We ran DFT-r2SCAN on tetragonal Mn3CuPo4 in #121 and found that its unit cell volume is 524.6 Å³, its number of formula units Z is 2 and its volume per atom is 32.79 Å³.
When tetragonal Ti4AgAu3Zn8 in #139 is calculated with MACE-MPA-0 (machine-learned potential), the volume of the conventional unit cell (Z = 2) is 513.7 Å³.
We ran r²SCAN+rVV10+SOC on orthorhombic TlCl in #63 and found that its cell volume (Z = 4) is 233.3 Å³.
When tetragonal Cd5Cu in #123 is calculated with DFT-r2SCAN, the unit cell volume is 118.5 Å³, the number of atoms in the cell is 6 and the volume per atom is 19.75 Å³.